DFT results

ScAgSe2 [R3m], +3% uniaxial strain along [0001]; DFT (r2SCAN) (remark: without LO-TO splitting); ω_max(Γ) 282 cm⁻¹
monoclinic Ca2GaSi [P2_1/m]; DFT (r2SCAN); 4s-projected electron count per Ga site in the occupied bands 1.4; Ga 4s-band center vs. EF (occupied states) -6.00 eV; 4p-projected electron count per Ga site in the occupied bands 3.0; Ga 4p-band center vs. EF (occupied states) -1.79 eV; 3p-projected electron count per Si site in the occupied bands 3.6; Si 3p-band center vs. EF (occupied states) -2.04 eV
rhombohedral HfTiCSe [R3m]; DFT (r2SCAN); interband ε2 averaged over 800–2500 nm 30
orthorhombic Sr3Mg3Sn8 [Immm]; DFT (r2SCAN); E_form -0.34 eV/atom
hexagonal FeSn2 (iron distannide) [P6_222]; DFT (r2SCAN); G-modulus 44 GPa; E-modulus 110 GPa
orthorhombic Sr3AlP3 [Cmce]; r2SCAN+rVV10 and r2SCAN; average longitudinal optical (LO) phonon energy 33 meV
NaMgAs (001) covered by TaN (11-20) (P-62m); r2SCAN+rVV10; smallest cross-interface atomic separation 2.33 Å
orthorhombic LaBrI2 [Cmcm]; rVV10 (remark: without LO-TO splitting); ω_max(Γ) 156 cm⁻¹
rhombohedral CsInC2S6 [R-3]; PET-OMat-S (machine-learned potential); lowest optical phonon frequency at Γ (imaginary shown as negative) 27.71 cm⁻¹
tetragonal Sr4AsS2Cl [I4/mmm]; hybrid DFT (HSE06); calculated smallest valence-to-conduction band separation at the same k-point 1.88 eV; calculated band-gap energy (incl. SOC) 1.81 eV
orthorhombic Fe5Ga2B2 [Cmce], (100) facet, terminated by Ga over 2 Fe; DFT (r2SCAN); electron work function 4.34 eV
trigonal Ba3CaGe2O6 [P-3m1], electrons as charge carriers; r2SCAN with spin–orbit coupling; thermopower at 900 K for a doping level of 1e+18 cm⁻³ -762 μV K⁻¹; thermopower at 900 K for a doping level of 1e+19 cm⁻³ -564 μV K⁻¹; thermopower at 900 K for a doping level of 1e+20 cm⁻³ -367 μV K⁻¹; thermopower at 900 K for a doping level of 1e+21 cm⁻³ -178 μV K⁻¹
AgAu3S2 [R-3m], electrons; r2SCAN with spin–orbit coupling; thermopower at 600 K for a doping level of 1e+18 cm⁻³ -536 μV K⁻¹; thermopower at 600 K for a doping level of 1e+19 cm⁻³ -344 μV K⁻¹; thermopower at 600 K for a doping level of 1e+20 cm⁻³ -186 μV K⁻¹; thermopower at 600 K for a doping level of 1e+21 cm⁻³ -101 μV K⁻¹
tetragonal TiRhPdZn [I-4m2]; DFT (r2SCAN) (remark: metallic, and in good metals electrons carry most of the heat); ratio of bulk to shear moduli (K/G) 2.52; compressional wave velocity 5.57 km/s; sound velocity vT (shear mode) 2.84 km/s; average sound velocity 3.18 km/s; Debye temperature 391 K; lower limit of lattice thermal conductivity 1.1 W m-1 K-1
AgNiTe2 [R-3m]; DFT (r2SCAN); unscreened Drude ħω_p 5.36 eV; minimum unscreened plasma energy over polarizations 4.57 eV; ħω of the lowest plasmon 16.35 eV; negative of the ratio of the real to the imaginary part of the permittivity at 633 nm 0.57; total solar absorptance of an opaque surface 38 %; daylight transmission at 10 nm thickness 39 %
orthorhombic LaYRu2Co2B4 [C222], [100] axis strained uniaxially by +0.75%; CHGNet 0.3.0 (machine-learned potential) (remark: without LO-TO splitting); ω_max(Γ) 469 cm⁻¹
Mn2ScInO6 [R3]; r2SCAN+U; mh* (ab plane) 1.1 mₑ; effective hole mass along the crystallographic c axis 1.5 mₑ
AuRhCl4 [C2/c]; r2SCAN+rVV10 shifted to the HSE06 gap; n∞ 2.14; optical dielectric constant 4.56; index of refraction n for 589 nm light 2.27; static electronic birefringence 0.131; birefringence at 589 nm 0.167; νd 9.7
trigonal CaAs2O6 [P-31m], Mo replacing As (MoAs); DD-RSH-CAM; (+/0) donor level above the valence band 3.60 eV; (+/0) donor level below the conduction band 4.07 eV; (0/-) acceptor level above the valence band 5.44 eV; (0/-) acceptor level below the conduction band 2.24 eV
CsTlFe2O4 [P1]; r2SCAN+rVV10; maximum local moment m_max 3.49 Bohr magnetons; saturation magnetic polarisation Js 0.00 T; energy gain of the FM state over the most stable alternative spin configuration -433 meV per magnetic atom
monoclinic BiInGa2S6 [C2/c]; DFT (r2SCAN); average volume per atom 23.3 Å3/atom
R-3c LaAlO3(10-14) on F-43m SiGe(110); r2SCAN+rVV10 with HSE06 band edges; VBO (LaAlO3 relative to SiGe) -4.79 eV; CBO (LaAlO3 relative to SiGe) -0.552 eV
rhombohedral CoGaV3Se8 [R3m]; r2SCAN shifted to the HSE06 gap; calculated energy difference ΔE (absorption onset minus band gap) 0.10 eV; direct absorption onset at α = 10 μm⁻¹ 1.76 eV; linear absorption coefficient (direct transitions, 589 nm) 31 per μm; maximum theoretical PV efficiency for a 0.5-micrometer-thick absorber (direct absorption only) 30.0 %
triclinic Gd4NiCr2TiO12 [P-1]; DFT (PBEsol); average volume per atom 11.0 Å3/atom